Al$_{4}$Pt$_{4}$La$_{3}$ (Immm) was studied in r2SCAN, where its cell volume V (Z = 2) equals 451.4 Å³.